At the DFT (PBE) level, rock-salt strontium selenide in Fm-3m, No. 225 shows a unit-cell volume of 249.5 Å³ and a number of atoms in the cell of 8. According to revTPSS, CoFeB in P4/mbm, No. 127 has a unit-cell volume (Z = 4) of 103.1 Å³ and a volume per atom of 8.590 Å³. At the PET-OMat-S (machine-learned potential) level, HfSiC2 in P-4m2 shows a unit-cell volume (4 atoms) of 52.93 Å³. At the MACE-MPA-0 (machine-learned potential) level, Fe3Ni in Pmmm, No. 47 (remark: doubtful: it relaxed to a cell whose proportions differ from the given one's by over 8%) shows a unit-cell volume of 46.70 Å³ and a number of atoms in the cell of 4. According to r2SCAN+rVV10, Mo3W4Te6S8 in R3, No. 146 has a unit-cell volume (hexagonal axes) of 1372 Å³ and a number of formula units Z of 3. At the r2SCAN0 level, Rb3Ba2WReSiO12 in P-1 shows a unit-cell volume (Z = 2) of 815.6 Å³. According to r2SCAN+rVV10, TiRbPo2 in C2/c, No. 15 has a unit-cell volume of 641.3 Å³ and a number of atoms in the cell of 16. At the optB86b-vdW level, ThLuO3Cl in P4/nmm, No. 129 shows a unit-cell volume (12 atoms) of 189.6 Å³. According to DFT (r2SCAN), ZnTi3N in Cmcm, No. 63 has a unit-cell volume of 270.2 Å³, a number of atoms in the cell of 20 and a volume per atom of 13.51 Å³. At the DFT (PBEsol) level, Sn2PbBaO6 in Amm2, No. 38 shows a unit-cell volume of 278.0 Å³ and a number of formula units Z of 2. According to PET-OMat-S (machine-learned potential), Pb3SrS4 in Cmmm, No. 65 has a unit-cell volume of 437.8 Å³ and a number of atoms in the cell of 16. At the rev-vdW-DF2 level, 2H-niobium disulfide in P63/mmc, No. 194 shows a unit-cell volume of 112.8 Å³, a number of formula units Z of 2 and a volume per atom of 18.80 Å³. At the r2SCAN+rVV10 level, Rb2Ba3I8 in C2/m shows a unit-cell volume of 1454 Å³ and a number of formula units Z of 2. At the DFT (r2SCAN) level, GaAl(BO3)2 in R-3 shows a unit-cell volume (hexagonal axes, 30 atoms) of 246.9 Å³ and a volume per atom of 8.230 Å³. At the HSE06+D3 level, HHgCl3 in P-1, No. 2 shows a unit-cell volume of 271.9 Å³ and a number of atoms in the cell of 10. According to DFT (r2SCAN), MoTaSi4C6 in P3m1, No. 156 has a unit-cell volume of 136.9 Å³, a number of formula units Z of 1 and a volume per atom of 11.41 Å³. At the PBE+U level, Eu2OI2 in Ibam, No. 72 shows a unit-cell volume of 646.4 Å³ and a number of atoms in the cell of 20. At the DFT (PBEsol) level, Au3RbPI in P3m1, No. 156 shows a unit-cell volume of 186.3 Å³ and a number of formula units Z of 1. According to r2SCAN+U, FeCo3Ca6O12 in C2, No. 5 has a unit-cell volume (44 atoms) of 492.8 Å³. At the DFT (PBEsol) level, Al2CuCo3 in P4mm, No. 99 shows a unit-cell volume (6 atoms) of 68.20 Å³ and a volume per atom of 11.37 Å³. According to SevenNet-l3i5 (machine-learned potential), HfSiO4 in P-4m2 has a unit-cell volume of 61.90 Å³, a number of atoms in the cell of 6 and a volume per atom of 10.32 Å³. At the DFT (r2SCAN) level, AgBi2InS5 in Cmc21 shows a unit-cell volume of 882.4 Å³, a number of formula units Z of 4 and a volume per atom of 24.51 Å³. According to DFT (r2SCAN), Ga3Hg2Cu3Ge4Te16 in P-4, No. 81 has a unit-cell volume (Z = 1) of 877.8 Å³. At the DFT (r2SCAN) level, AuNb2Ti in P4mm, No. 99 shows a unit-cell volume (4 atoms) of 69.80 Å³. At the Stillinger-Weber (force field) level, ZnHgSeS in P3m1, No. 156 shows a unit-cell volume of 95.07 Å³ and a number of formula units Z of 1. At the PBE+D3(BJ) level, tetragonal BaO2 in I4/mmm shows a unit-cell volume (Z = 2) of 100.8 Å³. At the DFT (r2SCAN) level, magnesium pyrosulfate in Pa-3, No. 205 shows a unit-cell volume of 561.6 Å³, a number of formula units Z of 4 and a volume per atom of 14.04 Å³. At the DFT (r2SCAN) level, FePdAs in Pm shows a unit-cell volume (Z = 3) of 138.3 Å³. At the r2SCAN+U level, ScCoNiF7 in Cc, No. 9 shows a unit-cell volume (40 atoms) of 482.4 Å³. At the PW91 level, HgMnSSe in R3m, No. 160 (remark: not the ground state) shows a unit-cell volume (hexagonal axes, Z = 3) of 309.0 Å³ and a volume per atom of 25.75 Å³. According to DFT (PBEsol), nickel has a unit-cell volume (4 atoms) of 41.58 Å³. According to DFT (PBEsol), TaSi4Ge5 in I-4m2, No. 119 has a unit-cell volume (Z = 2) of 439.0 Å³.